Calculated properties

HfPd9Sn2 (P4/mmm), Bi substituting for Sn, 1 in 4 | r2SCAN meta-GGA | length of lattice vector a: 4.009 Å | c-axis length: 12.04 Å | average distance from the impurity site to the 12 nearest atoms: 2.876 Å | atomic volume change ΔΩ/Ω_0: 1.164 %